We ran DFT-PBEsol on AlB3P2As2 [P3m1, trigonal] and found that its density of states within about 0.4 eV of the Fermi level is 0.201 states/eV per atom.
When a phosphorus atom occupying a carbon lattice site (PC) in Ti2CO [I4_1/amd, tetragonal] (1 in every 8 substituted) is calculated with DFT (LDA), the density of states within about 0.4 eV of the Fermi level is 0.410 states/eV per atom.
When NiAs-type AlP [P6_3/mmc, hexagonal] is calculated with DFT-HSE06 (remark: doubtful), the density of states within about 0.4 eV of the Fermi level is 0.134 states/eV per atom.
We ran DFT (LDA) on a gallium atom occupying a silicon lattice site (GaSi) (next to 4 Ge, 1 Mo, 1 Si and 4 W) in WMoGeSi3 [P4mm, tetragonal] (1 in every 12 substituted) and found that its density of states within about 0.4 eV of the Fermi level is 0.224 states/eV per atom.
When a neutral lanthanum vacancy (VLa) in La6TaO12 [R-3, rhombohedral] (38 atoms/cell) is calculated with HSEsol, the density of states within about 0.4 eV of the Fermi level is 0.678 states/eV per atom.
When a neutral ytterbium vacancy (VYb) in Yb4Bi3 [I-43d, cubic] (28 atoms/cell) is calculated with DFT-PBEsol (remark: doubtful: the average over energy may be far from the value at the Fermi level itself, and can even change the other way), the density of states within about 0.4 eV of the Fermi level is 7.901 states/eV per atom.
We ran DFT-r2SCAN on a lead atom occupying an indium lattice site (PbIn) in MgRh3In2 [P4/mmm, tetragonal] (1 in every 8 substituted) (remark: doubtful: the average over energy may be far from the value at the Fermi level itself, and can even change the other way) and found that its density of states within about 0.4 eV of the Fermi level is 0.283 states/eV per atom.
We ran mTASK on a neutral Zr vacancy (site 1 of 3) in Zr3NbAl12 [P4mm] (64-atom cell) and found that its density of states within about 0.4 eV of the Fermi level is 0.238 states/eV per atom.
We ran DFT-r2SCAN on a neutral lanthanum vacancy (VLa) in LaPt [Cmcm, orthorhombic] (24 atoms/cell) and found that its density of states within about 0.4 eV of the Fermi level is 0.645 states/eV per atom.
We ran WC on La6TiNbBi10 [P-31m, trigonal] and found that its density of states within about 0.4 eV of the Fermi level is 0.595 states/eV per atom.
We ran DFT-HSE06 on MnAl12 [Im-3, cubic] (at 5 GPa) and found that its density of states within about 0.4 eV of the Fermi level is 0.182 states/eV per atom.
When a neutral titanium vacancy (VTi) in TiNbAlN [P-6m2, hexagonal] (32 atoms/cell) is calculated with DFT-r2SCAN, the density of states within about 0.4 eV of the Fermi level is 0.429 states/eV per atom.
When a chlorine atom occupying a selenium lattice site (ClSe) (next to 3 Cu and 1 Si) in Cu2SiSe3 [Imm2, orthorhombic] (1 in every 15 substituted) is calculated with DFT-PBEsol, the density of states within about 0.4 eV of the Fermi level is 0.124 states/eV per atom.
When a cobalt atom occupying a nickel lattice site (CoNi) in TiNiP [Pnma, orthorhombic] (1 in every 8 substituted) is calculated with HISS, the density of states within about 0.4 eV of the Fermi level is 0.403 states/eV per atom.
We ran BEEF-vdW on a neutral Ca vacancy in CaZn4Ge3 [P4/mmm] (32-atom cell) and found that its density of states within about 0.4 eV of the Fermi level is 0.219 states/eV per atom.
We ran vdW-DF-C09 on HfCoGe [Pnma, orthorhombic] and found that its density of states within about 0.4 eV of the Fermi level is 0.696 states/eV per atom.
When TaWRh4Ni2 [Amm2, orthorhombic] (superlattice period 3 + 3) is calculated with DFT-r2SCAN, the density of states within about 0.4 eV of the Fermi level is 0.624 states/eV per atom.
We ran SOGGA on CuAg2Sn [C2/m, monoclinic] and found that its density of states within about 0.4 eV of the Fermi level is 0.300 states/eV per atom.
We ran DFT-PBEsol on Bi8PdRh3 [C2/m, monoclinic] (remark: doubtful) and found that its density of states within about 0.4 eV of the Fermi level is 0.492 states/eV per atom.
We ran DFT (LDA) on NbMo3Se8 [P-6m2, hexagonal] and found that its density of states within about 0.4 eV of the Fermi level is 0.238 states/eV per atom.
When neutral helium in an interstitial position (He_i) in Ti2VB2 [P4/mbm, tetragonal] (30 atoms/cell) is calculated with OFR2, the density of states within about 0.4 eV of the Fermi level is 0.789 states/eV per atom.
When Cr4Al11 [P-1, triclinic] (at 8 GPa) is calculated with SOGGA (remark: doubtful: the cells may differ in a second way, such as a distortion that only some of them made, so their differences needn't come from the stated change), the density of states within about 0.4 eV of the Fermi level is 0.518 states/eV per atom and the largest spin moment on one atom is 0.000 μB.
When Hf2TaWS4Se4 [C2/m, monoclinic] is calculated with HSE06+D3(BJ), the density of states within about 0.4 eV of the Fermi level is 0.336 states/eV per atom.
When Zr3Ti2Ag [P4/mmm] is calculated with DFT-HSE06, the density of states within about 0.4 eV of the Fermi level is 0.832 states/eV per atom.